Computed values

cubic Si(111) covered by orthorhombic AuSn4(001) was studied in r2SCAN+rVV10 with HSE06 band edges (remark: this method failed a lab check: a barrier's change between two metals on one substrate), where its electron barrier equals 0.75 eV and its hole barrier equals 0.37 eV.